| crystal | symmetry | system | functional | result |
|---|---|---|---|---|
| Zn3InAlO6 | R3m | at 600 K | r2SCAN | cutoff frequency for 50% of the phonon heat transport in 100 nm grains 99 cm^-1; cutoff frequency for 90% of the phonon heat transport in 100 nm grains 276 cm^-1 |
| BaIn2Si3O10 | P21/m | at 600 K | r2SCAN | cutoff frequency for 50% of the phonon heat transport in 100 nm grains 62 cm^-1; cutoff frequency for 90% of the phonon heat transport in 100 nm grains 304 cm^-1 |
| CaMg3O4 | Cmmm | at 300 K | r2SCAN | cutoff frequency for 50% of the phonon heat transport in 100 nm grains 176 cm^-1; cutoff frequency for 90% of the phonon heat transport in 100 nm grains 382 cm^-1 |
| AgMn3O8 | C2/m | at 600 K | r2SCAN+U | cutoff frequency for 50% of the phonon heat transport in 100 nm grains 69 cm^-1; cutoff frequency for 90% of the phonon heat transport in 100 nm grains 240 cm^-1 |
| Y2HfO5 | Cmcm | at 300 K | r2SCAN | cutoff frequency for 50% of the phonon heat transport in 100 nm grains 86 cm^-1; cutoff frequency for 90% of the phonon heat transport in 100 nm grains 262 cm^-1 |
| ScGeTaO6 | P42nm | at 600 K | r2SCAN | cutoff frequency for 50% of the phonon heat transport in 100 nm grains 91 cm^-1; cutoff frequency for 90% of the phonon heat transport in 100 nm grains 310 cm^-1 |
| perovskite calcium manganite | Pnma | at 300 K | r2SCAN+U | cutoff frequency for 50% of the phonon heat transport in 100 nm grains 122 cm^-1; cutoff frequency for 90% of the phonon heat transport in 100 nm grains 330 cm^-1 |
| Sr6Te5Se | C2/m | at 300 K | r2SCAN+rVV10 | cutoff frequency for 50% of the phonon heat transport in 100 nm grains 60 cm^-1; cutoff frequency for 90% of the phonon heat transport in 100 nm grains 96 cm^-1 |
| ordered HfSe1.5S0.5 | P-3m1 | at 300 K | r2SCAN+rVV10 | cutoff frequency for 50% of the phonon heat transport in 100 nm grains 50 cm^-1; cutoff frequency for 90% of the phonon heat transport in 100 nm grains 105 cm^-1 |
| Mn3GaVSe8 | R3m | at 300 K | r2SCAN | cutoff frequency for 50% of the phonon heat transport in 100 nm grains 38 cm^-1; cutoff frequency for 90% of the phonon heat transport in 100 nm grains 92 cm^-1 |
| ordered Ba0.75Sr0.25Te | Cmmm | at 300 K | r2SCAN+rVV10 | cutoff frequency for 50% of the phonon heat transport in 100 nm grains 53 cm^-1; cutoff frequency for 90% of the phonon heat transport in 100 nm grains 85 cm^-1 |
| Na4Al3Si3O12Cl | P-43n | at 600 K | r2SCAN | cutoff frequency for 50% of the phonon heat transport in 100 nm grains 56 cm^-1; cutoff frequency for 90% of the phonon heat transport in 100 nm grains 321 cm^-1 |
| L-antimony(III) oxyfluoride | - | at 300 K | r2SCAN+rVV10 | cutoff frequency for 50% of the phonon heat transport in 100 nm grains 73 cm^-1; cutoff frequency for 90% of the phonon heat transport in 100 nm grains 446 cm^-1 |
| Zr2TiPd4Sb4 | I-42m | at 600 K | r2SCAN | cutoff frequency for 50% of the phonon heat transport in 100 nm grains 55 cm^-1; cutoff frequency for 90% of the phonon heat transport in 100 nm grains 105 cm^-1 |
| BaMnRhO6 | P312 | at 600 K | r2SCAN | cutoff frequency for 50% of the phonon heat transport in 100 nm grains 76 cm^-1; cutoff frequency for 90% of the phonon heat transport in 100 nm grains 295 cm^-1 |
| MgCrO4 (magnesium chromate) | Cmcm | at 600 K | r2SCAN | cutoff frequency for 50% of the phonon heat transport in 100 nm grains 110 cm^-1; cutoff frequency for 90% of the phonon heat transport in 100 nm grains 269 cm^-1 |
| Rb2MoO2S2 | C2/c | at 300 K | r2SCAN+rVV10 | cutoff frequency for 50% of the phonon heat transport in 100 nm grains 37 cm^-1 |
| rock-salt BaTe | Fm-3m | at 300 K | r2SCAN+rVV10 | cutoff frequency for 50% of the phonon heat transport in 100 nm grains 60 cm^-1; cutoff frequency for 90% of the phonon heat transport in 100 nm grains 92 cm^-1 |
| GaRuO4 | P21/c | at 600 K | r2SCAN | cutoff frequency for 50% of the phonon heat transport in 100 nm grains 113 cm^-1; cutoff frequency for 90% of the phonon heat transport in 100 nm grains 273 cm^-1 |
| Rb3Sc3HfSe8 | R-3m | at 300 K | r2SCAN+rVV10 | cutoff frequency for 50% of the phonon heat transport in 100 nm grains 49 cm^-1; cutoff frequency for 90% of the phonon heat transport in 100 nm grains 208 cm^-1 |
| orthorhombic germanium disulfide | Fdd2 | at 300 K | r2SCAN+rVV10 | cutoff frequency for 50% of the phonon heat transport in 100 nm grains 45 cm^-1; cutoff frequency for 90% of the phonon heat transport in 100 nm grains 202 cm^-1 |
| NiCrF6 | R-3 | at 600 K | r2SCAN+U | cutoff frequency for 50% of the phonon heat transport in 100 nm grains 79 cm^-1; cutoff frequency for 90% of the phonon heat transport in 100 nm grains 233 cm^-1 |
| AlSbO4 (aluminum antimonate) | Cmmm | at 300 K | r2SCAN | cutoff frequency for 50% of the phonon heat transport in 100 nm grains 177 cm^-1; cutoff frequency for 90% of the phonon heat transport in 100 nm grains 364 cm^-1 |
| NaSrRhH6 | F-43m | at 300 K | r2SCAN | cutoff frequency for 50% of the phonon heat transport in 100 nm grains 69 cm^-1 |